Simulation summary

| Crystal | Symmetry | Theory | Result |
|---|---|---|---|
| Hf2ZrRh | P4/mmm | PBEsol+DMFT | electronic specific-heat coefficient γ 9.004 mJ/(mol K²) |
| As2 Nb1 Si2 Zr1 | P4mm, #99 | PBEsol+DMFT | electronic specific-heat coefficient γ 3.426 mJ/(mol K²) |
| V5Si3N | P63/mcm | r2SCAN | energy above the hull (EAH) 33 meV atom⁻¹; cohesive energy (E<sub>coh</sub>) 5.46 eV/atom; N(E<sub>F</sub>) 0.65 per eV per atom; unrenormalized Sommerfeld coefficient γ<sub>0</sub> 13.68 mJ/(mol K²); ρ 5.52 g/cc |
| Ag1 Au4 Zn8 | Pmm2, #25 | r2SCAN | energy above the hull (EAH) 63 meV atom⁻¹; cohesive energy (E<sub>coh</sub>) 2.30 eV/atom; N(E<sub>F</sub>) 0.25 per eV per atom; unrenormalized Sommerfeld coefficient γ<sub>0</sub> 7.7 mJ/(mol K²); ρ 11.46 g/cc; ΔH<sub>f</sub> (incl. SOC) -0.132 eV/atom |